First-principles data

Ga4AsP3 in P-43m; HSE06 hybrid DFT; optical dielectric constant: 9.32; real part of the refractive index: 3.05; linear birefringence: 0.000; sub-gap reflectivity R: 0.257; electronic polarisability: 29.3 Å³ per formula unit